Calculated properties

hybrid DFT (HSE06) run on NaCl-type cadmium sulfide finished: unit cell volume = 162.7 Å³, number of formula units Z = 4
r2SCAN+D3(BJ)-ATM run on WSCl4 (P-1) finished: volume of the conventional unit cell = 315.6 Å³, number of formula units Z = 2, volume per atom = 26.30 Å³
DFT (r2SCAN) run on Al2LiNaSe4 (C2221, No. 20) finished: unit cell volume = 817.6 Å³, number of formula units Z = 4
DFT (PBE) run on Fe4PrSi2 (Cmmm, No. 65) finished: unit cell volume = 205.8 Å³, number of atoms in the cell = 14
DFT (r2SCAN) run on Al12TaMg16 (R3m, No. 160) finished: unit cell volume (hexagonal axes, 87 atoms) = 1670 Å³, volume per atom = 19.19 Å³
DFT (PBEsol) run on Ti2CeO6 (P-31m, No. 162) finished: cell volume (9 atoms) = 107.7 Å³
SOGGA run on Al2CuAgS4 (I-42m, No. 121) finished: unit cell volume = 305.6 Å³, number of formula units Z = 2, volume per atom = 19.10 Å³
r2SCAN+U run on V3BiSr2O11 (P-1, No. 2) finished: cell volume = 491.3 Å³, number of formula units Z = 2, volume per atom = 14.45 Å³